Simulation summary

crystal	symmetry	functional	result	measured
GeS2	Pbam	DFT (r2SCAN)	net magnetic moment μ 0.00 μB per atom	-
tetragonal Ag2GaBS4	I-4, no. 82	DFT (r2SCAN)	E_f -0.48 eV/atom	-
NaCl-type SnTe	-	r2SCAN+rVV10	volumetric mass density 6.45 g/cc; energy relative to the most stable decomposition products -39 meV per atom; energy of cohesion 3.27 eV/atom; DOS at E_F 0.00 per eV per atom	density 6.445 g/cm³ (single crystal, 300 K), cohesive energy 568 kJ/mol (heats of formation)
SrIr2GeAs	I4mm	PBEsol with the coupling to phonons	linear specific heat coefficient 5.59 mJ/(mol K²)	-